Calculated properties

compound; symmetry; theory; remark; result
BGaAlP3; Imm2; DFT (PBE); -; "unit-cell volume 210.7 Å³; number of atoms in the cell 12"
V-Rh compound VRh; Cmmm; DFT (r2SCAN); -; unit-cell volume (Z = 4) 107.4 Å³
tetragonal SrMoO₄; -; optB88-vdW; -; "unit-cell volume 353.8 Å³; number of formula units Z 4"
RbKNaAs; P63mc; rSCAN; -; "unit-cell volume 274.7 Å³; number of atoms in the cell 8"
Y-Pt-Zn compound Y₂PtZn; P2₁/m; DFT (r2SCAN); -; "unit-cell volume 181.0 Å³; number of formula units Z 2"
Ag₁₆BiIn₁₅Se₁₆S₁₆; C2; HSEsol; -; "unit-cell volume 3283 Å³; number of atoms in the cell 128"
Mg-Bi compound MgBi₂; R3̄m; r2SCAN+rVV10; -; "unit-cell volume (hexagonal axes) 1099 Å³; number of atoms in the cell 36"
epsilon-Fe; -; DFT-LDA; -; "unit-cell volume 19.08 Å³; number of atoms in the cell 2"
WMo₃O₁₂ (tungsten molybdenum oxide); Pm; r2SCAN+rVV10; -; "unit-cell volume 197.1 Å³; number of formula units Z 1; volume per atom 12.32 Å³"
Ca2ZnIn3; Cm; DFT (PBEsol); -; "unit-cell volume 296.0 Å³; number of atoms in the cell 12"
Ge₂IrTe₂Se₂; C2/m; r2SCAN+rVV10; -; unit-cell volume (Z = 2) 338.7 Å³
Cs3Br2Cl; Cmcm; r2SCAN+D4; -; unit-cell volume (24 atoms) 1107 Å³
Ta5Si; R-3m; OFR2; -; "unit-cell volume (hexagonal axes) 313.9 Å³; number of atoms in the cell 18"
Cs₂IrBr₄Cl₂; I4/mmm; r2SCAN+rVV10; -; "unit-cell volume 565.9 Å³; number of formula units Z 2"
HfTiZr2Pt2Si6; Cm; SevenNet-l3i5 (machine-learned potential); -; "unit-cell volume 403.7 Å³; number of formula units Z 2; volume per atom 16.82 Å³"
In-Pd-Cu-Sn compound InPdCu₂Sn₈; I4/mmm; r2SCAN+rVV10; -; "unit-cell volume 574.6 Å³; number of formula units Z 2"
Ta-W-Sn compound Ta₂W₃Sn; Cmmm; SG4; -; "unit-cell volume (Z = 2) 203.5 Å³; volume per atom 16.96 Å³"
C20H28I2O4; P21/c; rVV10; doubtful; "unit-cell volume 1079 Å³; number of formula units Z 2"
Au-Sn compound Au₅Sn; R32; PET-MAD-S 1.6 (machine-learned potential); -; unit-cell volume (hexagonal axes, Z = 3) 335.2 Å³
Mg2SnSiP4; I-4; DFT (PBEsol); -; "unit-cell volume 363.8 Å³; number of formula units Z 2"
LiMn3AlO8; R-3m; hybrid DFT (HSE06); -; "unit-cell volume (hexagonal axes) 386.1 Å³; number of formula units Z 3"
Cs₂BiF₆ (cesium bismuth fluoride); Fm3̄m; SevenNet-0 (machine-learned potential); -; "unit-cell volume 892.6 Å³; number of atoms in the cell 36"
HfNbC₂ (hafnium niobium carbide); P4/mmm; DFT (PBEsol); -; unit-cell volume (4 atoms) 46.22 Å³
Li3PO4; Pnma; MACE-MPA-0 (machine-learned potential); -; unit-cell volume (Z = 4) 330.5 Å³
Sc-Hf-Zr compound ScHfZr₂; P6̄m2; DFT (PBE); -; unit-cell volume (4 atoms) 93.48 Å³
Fe-Co-Ni compound Fe₄CoNi; P2/m; MEAM (force field); -; unit-cell volume (Z = 1) 69.91 Å³
Y-Ni-Zn-Sn compound YNi₄ZnSn₂; R3̄m; DFT (r2SCAN); -; "unit-cell volume (hexagonal axes, Z = 3) 380.4 Å³; volume per atom 15.85 Å³"
Sc₄BiS₂ (scandium bismuth sulfide); Pnma; DFT-LDA; -; "unit-cell volume 544.9 Å³; number of atoms in the cell 28"
V-Ni compound V₃Ni; Pm3̄n; DFT (PBE); -; "unit-cell volume 101.8 Å³; number of formula units Z 2"
Na₂ZnSiS₄; Pc; DFT (PBEsol); -; unit-cell volume (16 atoms) 351.8 Å³
Ti-Ru-Au-Pt compound TiRuAuPt; Pmmm; DFT (PBEsol); -; "unit-cell volume 59.26 Å³; number of formula units Z 1"
V-Cr-Ir compound VCrIr₆; P4/mmm; SevenNet-l3i5 (machine-learned potential); -; unit-cell volume (Z = 1) 112.4 Å³